Computed values

With r2SCAN+U, we obtain for TlMnF3 in Pm-3m a rms displacement along one axis at 0 K (Tl) of 0.045 Å, a rms displacement along one axis at 0 K (Mn) of 0.043 Å and a rms displacement along one axis at 0 K (F) of 0.076 Å. With r2SCAN+rVV10, we obtain for AuGeTe in Pmn21 an interband ε2 (3 eV) of 15 and an interband ε2 (5 eV) of 7.1.